At the r²SCAN level, BaGa4O7 (C2/c) shows a nearest neighbours (Ga–O) of 1.80 Å and a nearest neighbours (Ba–O) of 2.68 Å. At the r²SCAN level, ordered TiTa0.5Nb0.5 (F-43m) shows a nearest neighbours (Ti–Nb) of 2.84 Å and a nearest neighbours (Ti–Ta) of 2.84 Å. According to r2SCAN+U, Sr2FeAlO6 (P4/mmm) has a nearest neighbours (Fe–O) of 1.85 Å, a nearest neighbours (Al–O) of 1.91 Å and a nearest neighbours (Sr–O) of 2.68 Å. At the r2SCAN+U level, Cs3CuZn2F9 (C2/m) shows a nearest neighbours (Cu–F) of 1.86 Å, a nearest neighbours (Zn–F) of 1.98 Å and a nearest neighbours (Cs–F) of 2.94 Å.